DFT results

compound	symmetry	method	result
Y<sub>4</sub>P<sub>3</sub>Te	P6<sub>3</sub>/mmc, No. 194	r2SCAN	bare conduction-electron plasma energy E<sub>p</sub> 2.76 eV; minimum Drude plasma frequency over polarization directions 0.49 eV; lowest volume plasmon energy E<sub>p</sub> 16.31 eV; interband absorption edge 0.53 eV; solar absorptance α<sub>s</sub> (opaque) 63 %; luminous transmittance T<sub>lum</sub> for a 10 nm thin film 50 %
Ca<sub>2</sub>Pd<sub>6</sub>Ge	R-3m, No. 166	r2SCAN	bare conduction-electron plasma energy E<sub>p</sub> 3.63 eV; minimum Drude plasma frequency over polarization directions 3.46 eV; lowest volume plasmon energy E<sub>p</sub> 8.70 eV; −Re(ε)/Im(ε) at a wavelength of 633 nm 0.08; solar absorptance α<sub>s</sub> (opaque) 44 %; luminous transmittance T<sub>lum</sub> for a 10 nm thin film 24 %